DFT (r2SCAN) run on LaZr4S8 (R-3m) finished: modulus of rigidity = 36.5 GPa, modulus of elasticity in tension = 90.3 GPa, Poisson's ratio (μ) = 0.24, calculated density = 4.00 g cm⁻³, inverse volume compressibility = 55.1 GPa, AU = 0.93
DFT (r2SCAN) run on GaNi4O8 (I-4m2) finished: largest local moment = 0.67 μ_B, μ0M = 0.27 T, magnitude of the spin polarisation of the Fermi-level density of states = 100 %, energy gain of the FM state over the most stable alternative spin configuration = 14 meV per magnetic atom
DFT (r2SCAN) run on LuGeS (P4/nmm) finished: ρ(300 K) = 20.8 μΩ·cm
r2SCAN+D3(BJ) run on Rh2IrTi3 (P4/mmm) finished: cell volume per atom = 14.5 Å³/atom